DFT results

* La3Cu3Bi4 [I-43d], vacant La site (Va_{La}), at the chemical potential limit most favorable to the defect: r2SCAN+rVV10 with HSE06 band edges formation energy with Fermi level at valence band top (charge 0) 2.54 eV, formation energy with Fermi level at valence band top (charge -1) 2.60 eV, formation energy with Fermi level at valence band top (charge -2) 2.77 eV, formation energy with Fermi level at valence band top (charge -3) 3.00 eV
* Pd(111) on top of Nb2O5(110): r2SCAN+rVV10 (remark: this method failed a lab check: a work of adhesion's change between two substrates) work of separation 1.15 J/m², work of adhesion (at most twice the metal's surface energy) 1.15 J/m², contact angle 113 degrees
* CaHg2ZnS4 [P3m1]: r2SCAN mean electron mass 0.13 electron masses
* LaPd3In2 [Pnma]: r2SCAN plasma frequency 3.18 eV, rms Fermi velocity 4.36 ×10⁵ m/s, resistivity times mean free path 23.1 ×10⁻¹⁶ Ω m², lowest plasma frequency 2.29 eV, highest plasma frequency 4.18 eV, resistivity times mean free path along best axis 14.0 ×10⁻¹⁶ Ω m²